Calculated properties

SevenNet-0 (machine-learned potential) gives monoclinic La<sub>4</sub>AgSe<sub>7</sub> (space group C2/m) a formation energy of -1.7 eV per atom.